Calculated properties

With r2SCAN meta-GGA, we obtain for KNa2BN2 (space group I4/mmm) an ion-clamped dielectric constant (r²SCAN) of 3.01.

With r2SCAN meta-GGA, we obtain for Na2Ti6O13 (sodium hexatitanate) (space group C2/m) an ion-clamped dielectric constant (r²SCAN) of 4.79.

With r2SCAN meta-GGA, we obtain for Rb3Y2(AsO4)3 (space group C2/c) an ion-clamped dielectric constant (r²SCAN) of 2.98.

With r2SCAN meta-GGA, we obtain for 1:2 ordered perovskite barium zinc tantalate an ion-clamped dielectric constant (r²SCAN) of 4.46.

Calculations on ordered PbHf0.75Ti0.25O3 (space group Pc) with r2SCAN meta-GGA yield an ion-clamped dielectric constant (r²SCAN) of 5.63.

With r2SCAN meta-GGA, we obtain for Na2Hg2Se3 (space group C2/c) an ion-clamped dielectric constant (r²SCAN) of 7.09.

Calculations on ordered In0.25Al0.75Sb (space group Pmn21) with r2SCAN meta-GGA yield an ion-clamped dielectric constant (r²SCAN) of 10.81.

Calculations on Zn3Ge5Re4O6N10 (space group Cm) with r2SCAN meta-GGA yield an ion-clamped dielectric constant (r²SCAN) of 7.10.

Calculations on ordered Ga0.125Al0.875Sb (space group F-43m) with r2SCAN meta-GGA yield an ion-clamped dielectric constant (r²SCAN) of 10.69.

Calculations on CdZnBeSe3 (space group C2221) with r2SCAN meta-GGA yield an ion-clamped dielectric constant (r²SCAN) of 6.22.

Calculations on Tl4TiO4 (space group I-4) with r2SCAN meta-GGA yield an ion-clamped dielectric constant (r²SCAN) of 6.56.

With r2SCAN meta-GGA, we obtain for Li4BiInO6 (space group C2) an ion-clamped dielectric constant (r²SCAN) of 3.85.